When the AgYTe2(100)/GdTaO4(11-1) interface is calculated with r2SCAN+rVV10 with HSE06 band edges (remark: 4f levels left out), the VBO (AgYTe2 relative to GdTaO4) is 3.12 eV and the CBO (AgYTe2 relative to GdTaO4) is -1.05 eV.
When the Ge(110)/UO3(110) interface is calculated with r2SCAN+rVV10 with HSE06 band edges, the VBO (Ge relative to UO3) is 2.04 eV and the CBO (Ge relative to UO3) is 0.371 eV.